Computed values

AlB2-type CrB2
functional: MACE-MPA-0 (machine-learned potential)
unit cell volume: 22.56 Å³
number of atoms in the cell: 3

SnCl4 (space group P2/c)
functional: SevenNet-l3i5+D3(BJ) (machine-learned potential)
unit-cell volume: 272.7 Å³
number of atoms in the cell: 10
volume per atom: 27.27 Å³

Sr3AsF3 (space group Pm-3m)
functional: r2SCAN+rVV10
conventional cell volume: 184.1 Å³
number of atoms in the cell: 7
volume per atom: 26.30 Å³

Zn2Ca6N (space group Fm-3m)
functional: BEEF-vdW
volume of the unit cell (36 atoms): 1020 Å³
volume per atom: 28.34 Å³

Ir6CrW (space group P4/mmm)
functional: DFT-r2SCAN
volume of the unit cell: 113.5 Å³
number of atoms in the cell: 8

CsAlGeS4 (space group I-4)
functional: r2SCAN+rVV10
volume of the conventional unit cell: 393.7 Å³
number of formula units Z: 2
volume per atom: 28.12 Å³

Ni6Pt (space group R-3m)
functional: EAM (force field)
unit cell volume (hexagonal axes, 21 atoms): 240.1 Å³

VBO4 (space group I-4)
functional: DFT-r2SCAN
conventional cell volume (12 atoms): 168.0 Å³

Rh4PdNiS8 (space group F-43m)
functional: MACE-MPA-0 (machine-learned potential)
unit cell volume: 956.1 Å³
number of atoms in the cell: 56

Li2Mn3F12 (space group Cmm2)
functional: r2SCAN+U
volume of the unit cell: 390.0 Å³
number of formula units Z: 2

PdNiRb2Cl6 (space group Fm-3m)
functional: r2SCAN+rVV10
cell volume: 928.0 Å³
number of formula units Z: 4

ordered Sn0.5Si0.5O2 (space group P2_1/c)
functional: MACE-MPA-0 (machine-learned potential)
volume of the unit cell: 121.6 Å³
number of atoms in the cell: 12

zinc-blende BP (space group F-43m)
functional: WC
cell volume V: 92.61 Å³
number of formula units Z: 4
volume per atom: 11.58 Å³

BeLiN (space group P2_1/c)
functional: PET-OMat-S (machine-learned potential)
cell volume: 102.6 Å³
number of atoms in the cell: 12

Al6AgCo (space group R-3)
functional: DFT-HSE06
unit cell volume (hexagonal axes): 442.1 Å³
number of atoms in the cell: 24

Zr5Sb3 (space group P63/mcm)
functional: DFT-r2SCAN
conventional cell volume (16 atoms): 361.6 Å³

CoTaTe5 (space group Cmcm)
functional: r2SCAN+rVV10
cell volume (28 atoms): 729.2 Å³
volume per atom: 26.04 Å³

SnPbSTe (space group R3m)
functional: SevenNet-l3i5 (machine-learned potential)
unit cell volume (hexagonal axes, Z = 6): 711.8 Å³

GaNaAsH (space group P3m1)
functional: DFT-r2SCAN
volume of the conventional unit cell (Z = 1): 73.73 Å³

CaNaSb (space group Pnma)
functional: DFT-r2SCAN
conventional cell volume (12 atoms): 349.0 Å³

Zn4Se3S (space group P-43m)
functional: PET-OMAD-S (machine-learned potential)
unit cell volume: 172.3 Å³
number of formula units Z: 1
volume per atom: 21.54 Å³

KNbF6 (space group P42/mcm)
functional: DFT-r2SCAN
volume of the unit cell (16 atoms): 267.8 Å³

SnGe8Pb3 (space group Pmm2)
functional: DFT-PBEsol
conventional cell volume (Z = 1): 336.3 Å³

SrPtGe (space group P-6m2)
functional: DFT-r2SCAN
volume of the unit cell: 72.36 Å³
number of atoms in the cell: 3